Computed values

When Al1 I1 La1 (space group #166) is calculated with DFT-r2SCAN, the cell volume V (hexagonal axes, Z = 6) is 627.7 Å³.